## Y4GaTe3 in Cmmm
r²SCAN+rVV10 results
bare conduction-electron plasma energy E_p: 3.30 eV
lowest of the three principal unscreened plasma energies: 3.23 eV
lowest bulk plasmon energy: 15.50 eV
α_s (opaque sample): 61 %
visible light transmittance of a 10 nm film: 52 %
bandwidth of hyperbolic dispersion: 0.00 eV

## cubic Rh2CuIn in Fm-3m, No. 225
r2SCAN results
bare conduction-electron plasma energy E_p: 6.04 eV
−Re(ε)/Im(ε) at a wavelength of 633 nm: 0.11
α_s (opaque sample): 39 %
visible light transmittance of a 10 nm film: 25 %
absorptive part ε_2 of the interband dielectric function averaged from 800 to 2500 nm: 21

## monoclinic Ba2Zn2Ga3 in C2/m, No. 12
r2SCAN results
bare conduction-electron plasma energy E_p: 3.35 eV
lowest of the three principal unscreened plasma energies: 1.70 eV
lowest bulk plasmon energy: 10.30 eV
α_s (opaque sample): 46 %
visible light transmittance of a 10 nm film: 30 %
bandwidth of hyperbolic dispersion: 0.00 eV

## VMo5Al2 in P-4m2
r2SCAN results
bare conduction-electron plasma energy E_p: 3.20 eV
lowest of the three principal unscreened plasma energies: 3.10 eV
lowest bulk plasmon energy: 21.77 eV
α_s (opaque sample): 38 %
visible light transmittance of a 10 nm film: 14 %
bandwidth of hyperbolic dispersion: 0.00 eV

## orthorhombic CaLa2Zn4Si4 in Immm, No. 71
r2SCAN results
bare conduction-electron plasma energy E_p: 2.58 eV
lowest of the three principal unscreened plasma energies: 1.89 eV
lowest bulk plasmon energy: 14.05 eV
α_s (opaque sample): 50 %
visible light transmittance of a 10 nm film: 20 %
bandwidth of hyperbolic dispersion: 0.00 eV

## tetragonal BaIr4Sn6 in I-42m, No. 121
r2SCAN results
bare conduction-electron plasma energy E_p: 2.83 eV
lowest of the three principal unscreened plasma energies: 1.46 eV
lowest bulk plasmon energy: 13.74 eV
α_s (opaque sample): 55 %
visible light transmittance of a 10 nm film: 20 %
bandwidth of hyperbolic dispersion: 0.20 eV

## tetragonal Ag6ZnIn2 in P42/mnm, No. 136
r2SCAN results
bare conduction-electron plasma energy E_p: 7.67 eV
lowest bulk plasmon energy: 8.79 eV
−Re(ε)/Im(ε) at a wavelength of 633 nm: 1.6
α_s (opaque sample): 18 %
visible light transmittance of a 10 nm film: 31 %
bandwidth of hyperbolic dispersion: 0.00 eV

## tetragonal In4SnTe5 in I4/mmm, No. 139
r²SCAN+rVV10 results
bare conduction-electron plasma energy E_p: 5.01 eV
lowest of the three principal unscreened plasma energies: 4.95 eV
lowest bulk plasmon energy: 14.15 eV
α_s (opaque sample): 42 %
visible light transmittance of a 10 nm film: 19 %
bandwidth of hyperbolic dispersion: 0.00 eV

## orthorhombic Mg6NiAu5 in Cmmm, No. 65
r2SCAN results
bare conduction-electron plasma energy E_p: 7.73 eV
lowest of the three principal unscreened plasma energies: 7.59 eV
−Re(ε)/Im(ε) at a wavelength of 633 nm: 1.2
α_s (opaque sample): 19 %
visible light transmittance of a 10 nm film: 21 %
bandwidth of hyperbolic dispersion: 0.00 eV

## tetragonal Rh4Ir4Pt in I4/mmm, No. 139
r2SCAN results
bare conduction-electron plasma energy E_p: 7.53 eV
lowest of the three principal unscreened plasma energies: 7.44 eV
−Re(ε)/Im(ε) at a wavelength of 633 nm: 0.90
α_s (opaque sample): 18 %
visible light transmittance of a 10 nm film: 9 %
bandwidth of hyperbolic dispersion: 0.00 eV

## tetragonal Zr3Tc2Cu in P4/mmm, No. 123
r2SCAN results
bare conduction-electron plasma energy E_p: 5.03 eV
lowest of the three principal unscreened plasma energies: 4.79 eV
lowest bulk plasmon energy: 12.45 eV
α_s (opaque sample): 44 %
visible light transmittance of a 10 nm film: 19 %
bandwidth of hyperbolic dispersion: 0.00 eV

## monoclinic YSc2ZrN4 in P2/m, No. 10
r2SCAN results
bare conduction-electron plasma energy E_p: 4.91 eV
lowest of the three principal unscreened plasma energies: 4.79 eV
lowest bulk plasmon energy: 1.77 eV
above-plasmon transparency window width: 0.77 eV
α_s (opaque sample): 51 %
visible light transmittance of a 10 nm film: 92 %

## Sc2MgRh4Al in P4/mmm
r2SCAN results
bare conduction-electron plasma energy E_p: 4.61 eV
lowest bulk plasmon energy: 13.00 eV
−Re(ε)/Im(ε) at a wavelength of 633 nm: 0.54
α_s (opaque sample): 41 %
visible light transmittance of a 10 nm film: 39 %
bandwidth of hyperbolic dispersion: 0.00 eV

## rhombohedral YNi4CuSn2 in R-3m, No. 166
r2SCAN results
bare conduction-electron plasma energy E_p: 4.66 eV
lowest of the three principal unscreened plasma energies: 3.31 eV
lowest bulk plasmon energy: 13.83 eV
−Re(ε)/Im(ε) at a wavelength of 633 nm: 0.35
α_s (opaque sample): 37 %
visible light transmittance of a 10 nm film: 31 %

## rhombohedral Mg3TiRh4 in R-3m, No. 166
r2SCAN results
bare conduction-electron plasma energy E_p: 5.24 eV
lowest of the three principal unscreened plasma energies: 4.98 eV
lowest bulk plasmon energy: 8.23 eV
α_s (opaque sample): 40 %
visible light transmittance of a 10 nm film: 22 %
bandwidth of hyperbolic dispersion: 0.00 eV

## rhombohedral Sc8SiTe4Se3 in R-3m, No. 166
r2SCAN results
bare conduction-electron plasma energy E_p: 2.96 eV
lowest of the three principal unscreened plasma energies: 2.15 eV
lowest bulk plasmon energy: 17.26 eV
α_s (opaque sample): 58 %
visible light transmittance of a 10 nm film: 48 %
bandwidth of hyperbolic dispersion: 0.43 eV

## tetragonal CuAlAsO in P4/nmm, No. 129
r2SCAN results
bare conduction-electron plasma energy E_p: 5.23 eV
lowest of the three principal unscreened plasma energies: 1.03 eV
lowest bulk plasmon energy: 9.61 eV
α_s (opaque sample): 43 %
bandwidth of hyperbolic dispersion: 0.93 eV

## cubic LiNbOsAl in F-43m, No. 216
r2SCAN results
bare conduction-electron plasma energy E_p: 4.82 eV
lowest bulk plasmon energy: 19.56 eV
α_s (opaque sample): 49 %
visible light transmittance of a 10 nm film: 24 %
absorptive part ε_2 of the interband dielectric function averaged from 800 to 2500 nm: 15

## tetragonal PuPd2Si2 in I4/mmm, No. 139
r2SCAN results
bare conduction-electron plasma energy E_p: 3.22 eV
lowest bulk plasmon energy: 15.61 eV
−Re(ε)/Im(ε) at a wavelength of 633 nm: 0.26
α_s (opaque sample): 42 %
visible light transmittance of a 10 nm film: 36 %
absorptive part ε_2 of the interband dielectric function averaged from 800 to 2500 nm: 42

## tetragonal HfAl2Ge in I4/mmm, No. 139
r2SCAN results
bare conduction-electron plasma energy E_p: 5.05 eV
lowest of the three principal unscreened plasma energies: 4.74 eV
lowest bulk plasmon energy: 17.80 eV
α_s (opaque sample): 41 %
visible light transmittance of a 10 nm film: 12 %
bandwidth of hyperbolic dispersion: 0.00 eV

## tetragonal LaRu2Sn2 in I4/mmm, No. 139
r2SCAN results
bare conduction-electron plasma energy E_p: 3.57 eV
lowest of the three principal unscreened plasma energies: 2.91 eV
lowest bulk plasmon energy: 12.84 eV
α_s (opaque sample): 51 %
visible light transmittance of a 10 nm film: 31 %
bandwidth of hyperbolic dispersion: 0.00 eV

## Y2Ir3PtSi4 in P-4m2
r2SCAN results
bare conduction-electron plasma energy E_p: 4.06 eV
lowest of the three principal unscreened plasma energies: 2.40 eV
lowest bulk plasmon energy: 19.36 eV
−Re(ε)/Im(ε) at a wavelength of 633 nm: 0.23
α_s (opaque sample): 43 %
visible light transmittance of a 10 nm film: 33 %

## orthorhombic Ti3Rh2Si3 in Cmcm, No. 63
r2SCAN results
bare conduction-electron plasma energy E_p: 2.98 eV
lowest of the three principal unscreened plasma energies: 2.91 eV
lowest bulk plasmon energy: 19.70 eV
α_s (opaque sample): 45 %
visible light transmittance of a 10 nm film: 21 %
bandwidth of hyperbolic dispersion: 0.00 eV

## monoclinic PtAuTe4 in C2/m, No. 12
r²SCAN+rVV10 results
bare conduction-electron plasma energy E_p: 4.79 eV
lowest of the three principal unscreened plasma energies: 3.45 eV
lowest bulk plasmon energy: 18.10 eV
−Re(ε)/Im(ε) at a wavelength of 633 nm: 0.91
α_s (opaque sample): 28 %
visible light transmittance of a 10 nm film: 21 %

## tetragonal La4YAu5 in P4/mmm, No. 123
r2SCAN results
bare conduction-electron plasma energy E_p: 4.88 eV
lowest of the three principal unscreened plasma energies: 3.86 eV
lowest bulk plasmon energy: 11.83 eV
−Re(ε)/Im(ε) at a wavelength of 633 nm: 0.28
α_s (opaque sample): 37 %
visible light transmittance of a 10 nm film: 34 %

## tetragonal Y2FeZn in P4/mmm, No. 123
r2SCAN results
bare conduction-electron plasma energy E_p: 4.03 eV
lowest of the three principal unscreened plasma energies: 3.86 eV
lowest bulk plasmon energy: 12.52 eV
α_s (opaque sample): 46 %
visible light transmittance of a 10 nm film: 40 %
bandwidth of hyperbolic dispersion: 0.00 eV

## Au2AlSn in R-3m
r2SCAN results
bare conduction-electron plasma energy E_p: 7.53 eV
lowest bulk plasmon energy: 11.98 eV
−Re(ε)/Im(ε) at a wavelength of 633 nm: 0.89
α_s (opaque sample): 23 %
visible light transmittance of a 10 nm film: 17 %
bandwidth of hyperbolic dispersion: 0.00 eV

## TaNbC in C2/m
r2SCAN results
bare conduction-electron plasma energy E_p: 3.41 eV
lowest of the three principal unscreened plasma energies: 3.27 eV
lowest bulk plasmon energy: 22.17 eV
α_s (opaque sample): 46 %
visible light transmittance of a 10 nm film: 22 %
bandwidth of hyperbolic dispersion: 0.00 eV

## tetragonal YCu4Ga8 in I4/mmm, No. 139
r2SCAN results
bare conduction-electron plasma energy E_p: 5.49 eV
lowest of the three principal unscreened plasma energies: 5.43 eV
lowest bulk plasmon energy: 14.74 eV
−Re(ε)/Im(ε) at a wavelength of 633 nm: 0.45
α_s (opaque sample): 27 %
visible light transmittance of a 10 nm film: 11 %

## tetragonal Pd8In2S in P4/mmm, No. 123
r2SCAN results
bare conduction-electron plasma energy E_p: 3.03 eV
lowest of the three principal unscreened plasma energies: 2.73 eV
−Re(ε)/Im(ε) at a wavelength of 633 nm: 0.38
α_s (opaque sample): 36 %
visible light transmittance of a 10 nm film: 22 %
bandwidth of hyperbolic dispersion: 0.00 eV

## tetragonal NiCu5Zn2 in P4/mmm, No. 123
r2SCAN results
bare conduction-electron plasma energy E_p: 7.51 eV
lowest of the three principal unscreened plasma energies: 7.15 eV
lowest bulk plasmon energy: 10.63 eV
−Re(ε)/Im(ε) at a wavelength of 633 nm: 1.3
α_s (opaque sample): 23 %
visible light transmittance of a 10 nm film: 34 %

## cubic VMnIrZn in F-43m, No. 216
r2SCAN results
bare conduction-electron plasma energy E_p: 5.19 eV
lowest bulk plasmon energy: 15.45 eV
α_s (opaque sample): 43 %
visible light transmittance of a 10 nm film: 22 %
absorptive part ε_2 of the interband dielectric function averaged from 800 to 2500 nm: 29